Simulation summary

Within the learned potential PET-MAD (on structures that it relaxed and DFT didn't), Na2TiF6 (Fddd) (ion: Na, by: vacancy) is found to have an E<sub>m</sub> for Na vacancy migration (ML potential) of 0.06 eV and a MLIP migration energy for three-dimensional vacancy-mediated Na diffusion of 0.18 eV.